Task: estimate the DFT-HSE06 result for P in place of Ge or Si at the interface of C49-TiSi2(010) on Si0.5Ge0.5(001) (1.62×10¹⁴ per cm²) (remark: an idealized interface; the same calculation in r2SCAN failed its lab check).
Answer: E(Ge site, bulk Si₀.₅Ge₀.₅) − E(main interface site) 1.81 eV, site energy for Si-site substitution in the third atomic plane of Si₀.₅Ge₀.₅ (referenced to the main interfacial site) 1.20 eV, E(X_Si, first atomic layer of C49-TiSi₂) − E(X, main interface site) 0.00 eV and relative substitution energy, Si site, C49-TiSi₂ bulk, vs. main interface site 1.08 eV

Task: estimate the DFT-r2SCAN result for C in place of Si at the interface of CoSi2(001) on Si(001), sevenfold (1.69×10¹⁴ per cm²) (remark: another sort of site lies lower; the contact is strongly strained; an idealized interface; this method failed its lab check).
Answer: site energy w.r.t. the main interface site (substituting for Co, 1st CoSi₂ atomic layer) -0.23 eV, E(Co site, bulk CoSi₂) − E(main interface site) 0.59 eV and E(Si site, bulk CoSi₂) − E(main interface site) 2.21 eV

Q: What does DFT-r2SCAN give for Ge on (110) Si with N substitution for either Ge or Si at the interface (1.59×10¹⁴ per cm²) (remark: another sort of site lies lower)?
A: The relative energy when substituting for Si in the first Si atomic layer (main interface site = 0) is 0.00 eV, the relative energy when substituting for Ge in the first Ge atomic layer (main interface site = 0) is 0.54 eV and the site energy w.r.t. the main interface site (substitutional, bulk-like Ge) is 0.58 eV.